Simulation summary

1. LiBH3 (C2/m): r²SCAN shifted to the HSE06 gap real part of the refractive index for E ∥ b at 589 nm 1.76, index of refraction at 26° to the a-axis for a wavelength of 589 nm 1.77, refractive index at 589 nm at 43° to the c axis 1.81
2. Cs$_3$CoO$_3$ (Cmcm): r²SCAN+U+rVV10 shifted to the HSE06 gap refractive index at 589 nm for light polarized along a 1.93, real part of the refractive index for E ∥ b at 589 nm 1.87, refractive index along the c axis at 589 nm 1.75
3. Rb$_3$Tb$_3$ZrS$_8$ (R$\bar{3}$m): r²SCAN+rVV10 shifted to the HSE06 gap refractive index at 589 nm (E ⊥ c) 2.41, refractive index along the c axis at 589 nm 2.21
4. Ag$_5$PS$_4$Br$_2$ (Amm2): r²SCAN shifted to the HSE06 gap refractive index at 589 nm for light polarized along a 2.52, real part of the refractive index for E ∥ b at 589 nm 2.57, refractive index along the c axis at 589 nm 2.48
5. K$_2$SrCeF$_8$ (I$\bar{4}$m2): r²SCAN shifted to the HSE06 gap refractive index at 589 nm (E ⊥ c) 1.54, refractive index along the c axis at 589 nm 1.55
6. NaCa$_2$CrCl$_8$ (P2/m): r²SCAN+U+rVV10 shifted to the HSE06 gap refractive index at 589 nm at 41° to the c axis 1.79, index of refraction at 40° to the a-axis for a wavelength of 589 nm 1.79, real part of the refractive index for E ∥ b at 589 nm 1.80
7. ZrBr$_3$ (P6$_3$/mcm): r²SCAN+rVV10 shifted to the HSE06 gap refractive index at 589 nm (E ⊥ c) 2.09, refractive index along the c axis at 589 nm 0.27
8. C$_{16}$H$_{12}$Cu$_2$HgI$_4$N$_2$S (C2/c): r²SCAN+rVV10 shifted to the HSE06 gap index of refraction at 28° to the a-axis for a wavelength of 589 nm 2.08, real part of the refractive index for E ∥ b at 589 nm 2.12, refractive index at 589 nm at 22° to the c axis 2.41
9. BiMnPa$_2$O$_8$ (I$\bar{4}$): r²SCAN shifted to the HSE06 gap refractive index at 589 nm (E ⊥ c) 2.62, refractive index along the c axis at 589 nm 2.48
10. K$_2$PaSe$_3$ (C2/m): r²SCAN+rVV10 shifted to the HSE06 gap refractive index at 589 nm normal to the ab plane 2.12, real part of the refractive index for E ∥ b at 589 nm 2.22, refractive index at 589 nm for light polarized along a 2.23
11. NaTl$_3$Fe$_2$Cl$_8$ (C2): r²SCAN+U+rVV10 shifted to the HSE06 gap RI at 589 nm (almost normal to the bc plane) 1.89, real part of the refractive index for E ∥ b at 589 nm 1.91, refractive index at 589 nm at 5° to the c axis 1.95
12. C$_5$H$_7$N$_5$O$_6$ (P$\bar{1}$): r²SCAN+rVV10 shifted to the HSE06 gap index of refraction at 54° to the a-axis for a wavelength of 589 nm 1.45, refractive index at 589 nm for light polarized at 24° to b 1.94, refractive index at 589 nm at 31° to the c axis 1.98
13. Fe(NH$_3$)$_2$PO$_4$ (Pnma): r²SCAN+U shifted to the HSE06 gap refractive index at 589 nm for light polarized along a 1.72, real part of the refractive index for E ∥ b at 589 nm 1.78, refractive index along the c axis at 589 nm 1.72
14. GeAs2O7 (P-1): r²SCAN shifted to the HSE06 gap refractive index at 589 nm for light polarized at 43° to b 1.74, refractive index at 589 nm at 28° to the c axis 1.77, index of refraction at 43° to the a-axis for a wavelength of 589 nm 1.77
15. Ba2ZrVO6 (I4/mmm): r²SCAN+U shifted to the HSE06 gap refractive index at 589 nm (E ⊥ c) 2.21, refractive index along the c axis at 589 nm 2.31
16. ZrTeO$_5$ (C2/c): r²SCAN shifted to the HSE06 gap refractive index along the c axis at 589 nm 1.94, real part of the refractive index for E ∥ b at 589 nm 1.98, refractive index along a* (λ = 589 nm) 2.10
17. Ca$_2$(PO$_4$)Br (Pbcm): r²SCAN shifted to the HSE06 gap refractive index at 589 nm for light polarized along a 1.80, real part of the refractive index for E ∥ b at 589 nm 1.78, refractive index along the c axis at 589 nm 1.78
18. MgO (P4$_2$/mnm): r²SCAN shifted to the HSE06 gap refractive index at 589 nm (E ⊥ c) 1.64, refractive index along the c axis at 589 nm 1.63 [experiment: MgO (Fm-3m): refractive index = 1.74 (mean index), refractive index = 1.715 (at 1529.52 nm, 296.45 K)]
19. TlYCrCl$_6$ (C2): r²SCAN+U+rVV10 shifted to the HSE06 gap index of refraction at 36° to the a-axis for a wavelength of 589 nm 1.77, real part of the refractive index for E ∥ b at 589 nm 1.79, refractive index at 589 nm at 39° to the c axis 1.80
20. Na$_2$TlTbCl$_6$ (R3): r²SCAN+rVV10 shifted to the HSE06 gap refractive index at 589 nm (E ⊥ c) 1.79, refractive index along the c axis at 589 nm 1.78
21. SiSCl (P$\bar{1}$): r²SCAN+rVV10 shifted to the HSE06 gap refractive index at 589 nm at 39° to the c axis 1.88, refractive index at 589 nm for light polarized at 29° to b 1.97, index of refraction at 29° to the a-axis for a wavelength of 589 nm 2.08
22. FrCr$_5$S$_8$ (C2/m): r²SCAN shifted to the HSE06 gap index of refraction at 20° to the a-axis for a wavelength of 589 nm 3.30, refractive index at 589 nm at 35° to the c axis 3.34, real part of the refractive index for E ∥ b at 589 nm 3.46
23. CsTlZnBr4 (P21/m): r²SCAN+rVV10 shifted to the HSE06 gap real part of the refractive index for E ∥ b at 589 nm 1.93, index of refraction at 40° to the a-axis for a wavelength of 589 nm 1.97, refractive index at 589 nm at 17° to the c axis 1.98
24. C$_7$H$_8$OS$_2$ (Pca2$_1$): r²SCAN+rVV10 shifted to the HSE06 gap refractive index at 589 nm for light polarized along a 1.89, real part of the refractive index for E ∥ b at 589 nm 1.98, refractive index along the c axis at 589 nm 2.02
25. Mg2MnSnO6 (R3): r²SCAN+U shifted to the HSE06 gap refractive index at 589 nm (E ⊥ c) 2.22, refractive index along the c axis at 589 nm 2.23
26. AlSeBr$_7$ (Pc): r²SCAN+rVV10 shifted to the HSE06 gap refractive index at 589 nm at 24° to the c axis 2.18, real part of the refractive index for E ∥ b at 589 nm 2.31, index of refraction at 13° to the a-axis for a wavelength of 589 nm 2.32
27. BaHfV$_2$O$_8$ (P$\bar{3}$m1): r²SCAN shifted to the HSE06 gap refractive index at 589 nm (E ⊥ c) 1.95, refractive index along the c axis at 589 nm 2.01
28. KTlBaF$_6$ (P$\bar{3}$1c): r²SCAN shifted to the HSE06 gap refractive index at 589 nm (E ⊥ c) 1.49, refractive index along the c axis at 589 nm 1.47
29. tetragonal Cs2WBr2F4 (No. 139): r²SCAN+U+rVV10 shifted to the HSE06 gap refractive index at 589 nm (E ⊥ c) 1.72, refractive index along the c axis at 589 nm 1.90
30. Er2Cu(SO4)2(TeO3)2 (P-1): r²SCAN shifted to the HSE06 gap refractive index at 589 nm at 34° to the c axis 1.74, refractive index at 589 nm for light polarized at 55° to b 1.81, index of refraction at 7° to the a-axis for a wavelength of 589 nm 1.83
31. Ca3(BO3)2 (R-3c): r²SCAN shifted to the HSE06 gap refractive index at 589 nm (E ⊥ c) 1.76, refractive index along the c axis at 589 nm 1.66
32. TlLaGeS$_4$ (P2$_1$/m): r²SCAN+rVV10 shifted to the HSE06 gap index of refraction at 41° to the a-axis for a wavelength of 589 nm 2.55, real part of the refractive index for E ∥ b at 589 nm 2.56, refractive index at 589 nm at 23° to the c axis 2.63